First-principles data

ScVTe₂O₈ in P2₁/c, Mo on the vanadium site (Mo_V) by HSE06 → (1+/0) thermodynamic transition level above the valence band edge 3.25 eV, donor ionization energy (1+/0) 0.75 eV, acceptor ionization energy (0/1−) 3.77 eV, (0/1−) thermodynamic transition level below the conduction band edge 0.22 eV
Rb2CaZn3F12 in R-3m by r2SCAN → average QTAIM charge of Rb 0.94 e, average QTAIM charge of Ca 1.70 e, average QTAIM charge of Zn 1.69 e, average QTAIM charge of F -0.72 e
SnGeO4 in I41md by r2SCAN → electron effective mass m* 0.24 m_e
CsCuC₂ in P4/mmm by r2SCAN → median energy of optical excitations 4.733 eV
GaIrSe3 in Pnma by r2SCAN → E above hull 0.0 meV/atom, cohesion energy 4.05 eV atom⁻¹, crystallographic density D_x 6.74 g/cc, formation energy E_f calculated with spin–orbit coupling (SOC) -0.539 eV atom⁻¹
ordered Hf₀.₅Zr₀.₅O₂ in Pc, F on the O site paired with F on the O site (FO–FO), an ordered alloy by r2SCAN → binding energy E_b for F_O¹⁺ + F_O¹⁺ → (F_O–F_O)²⁺ (positive = bound) -0.16 eV
BaZnGeSe4 in Ama2 by r2SCAN+rVV10 → root-mean-square displacement of barium atoms along a at 298 K 0.112 Å, rms displacement of Ba along the b axis at 298 K 0.109 Å, 298 K rms displacement ⟨u_c²⟩^(1/2) of barium atoms 0.145 Å, root-mean-square displacement of zinc atoms along a at 298 K 0.145 Å, rms displacement of Zn along the b axis at 298 K 0.141 Å, 298 K rms displacement ⟨u_c²⟩^(1/2) of zinc atoms 0.100 Å
YSc₃Ni₄ in R-3m by r2SCAN → EFG tensor eigenvalue V_zz for Y -2.56 ×10²¹ V/m², electric field gradient asymmetry η at the yttrium nucleus 0.00
ZrPtAu in I4mm by r2SCAN → ε′(633 nm) 13, absorptive part ε_2 of the complex permittivity for 633 nm light 11
Hf₃VSe₆Te₂ in Pm, 2D slab, 1 layer by TASK → DOS near E_F (about ±0.2 eV) 0.392 states/eV per atom, spin polarisation in the vicinity of the Fermi level 69.60 %, maximum site-projected spin moment 1.932 μB
RbMo₃Se₃ in P6₃/m by r2SCAN+SOC (remark: The undoped crystal's own electrons and holes change the coefficient by 10 μV/K or more up to 10²⁰ per cm³ at 300 K, up to 10²⁰ at 600 K and up to 10²⁰ at 900 K, and the second set's often at heavier doping and lower temperature too. Those values, of which some even have their sign reversed, hang on the gap, and on giving electrons and holes the same relaxation time. r2SCAN can close a real gap. HSE06 gives these bands no gap) → thermopower S (undoped, a direction, 300 K) 12 μV/K, thermopower S (undoped, a direction, 600 K) -170 μV/K, thermopower S (undoped, a direction, 900 K) -242 μV/K, c-axis Seebeck coefficient α_c (undoped, T = 300 K) -1 μV/K, c-axis Seebeck coefficient α_c (undoped, T = 600 K) -2 μV/K, c-axis Seebeck coefficient α_c (undoped, T = 900 K) -7 μV/K
spinel Lu₂MnSe₄ by r2SCAN+rVV10 → bulk modulus B_0 63 GPa
Ti2TaNb8 in C2/m by r2SCAN → N(E_F) with SOC 1.43 per eV per atom, cohesive energy with SOC 6.12 eV atom⁻¹
α-AlF₃ in R-3c, Be on the Al site (BeAl) by r2SCAN with HSE06 band edges (remark: further charges may be stable) → no. of unpaired e⁻ (charge 0) 1, no. of unpaired e⁻ (charge -1) 0.00
Y₄AsP₂Se in P2/m, +0.75% biaxial strain in the (001) plane by PET-OMat-S (machine-learned potential) → min. optical phonon freq. at Γ (imag. as negative) 97.97 cm^-1
Pb2MgTeO8 in Cmmm by r2SCAN → electron effective mass m* 0.20 m_e